Calculated properties

## Ga2Mg3Rh [Immm, orthorhombic]
HSE06 results
remark: doubtful: it relaxed to a cell whose proportions differ from the given one's by over 8%
conventional cell volume (12 atoms): 216.3 Å³
volume per atom: 18.03 Å³

## MnSi4 [Im-3m, cubic]
LDA results
conventional cell volume (10 atoms): 141.7 Å³
volume per atom: 14.17 Å³